Calculated properties

Crystal & Symmetry & Theory & Result \\
\hline
VW2B4 & Immm & DFT-r2SCAN & cell volume V (14 atoms) 129.9 Å³ \\
CaScInO$_{4}$ & Cmc2$_{1}$ & DFT-r2SCAN & volume of the unit cell 343.0 Å³; number of formula units Z 4 \\
Cs$_{2}$AsP$_{2}$ & C2/m & AM05 & volume of the conventional unit cell (Z = 4) 754.8 Å³ \\
NiAs-type CoS & P63/mmc & r2SCAN+rVV10 & conventional cell volume 48.80 Å³; number of atoms in the cell 4; volume per atom 12.20 Å³ \\
CdHgZn$_{6}$S$_{8}$ & P3m1 & PET-MAD-S 1.6 (machine-learned potential) & cell volume V (16 atoms) 336.1 Å³; volume per atom 21.01 Å³ \\
In$_{2}$C$_{3}$N$_{6}$ & C2/m & r2SCAN+D4 & unit cell volume 252.5 Å³; number of formula units Z 2 \\
LiSrLaAs$_{2}$ & P6$_{3}$mc & r2SCAN+rVV10 & volume of the unit cell (10 atoms) 260.5 Å³ \\
Sc3CuAg2 & P4/mmm & DFT-r2SCAN & unit-cell volume 113.5 Å³; number of formula units Z 1; volume per atom 18.91 Å³ \\
CuGaCl$_{4}$ & Cmmm & rev-vdW-DF2 & cell volume (Z = 2) 253.9 Å³; volume per atom 21.16 Å³ \\
Au$_{2}$O$_{3}$Cl & R$\bar{3}$m & DFT-PBEsol & conventional cell volume (hexagonal axes) 580.1 Å³; number of formula units Z 6 \\
AuSbTe & P3m1 & r2SCAN+rVV10 & unit cell volume (Z = 1) 75.72 Å³ \\
Mg$_{4}$YPt$_{5}$ & P4/mmm & DFT-r2SCAN & unit cell volume 167.8 Å³; number of formula units Z 1; volume per atom 16.78 Å³ \\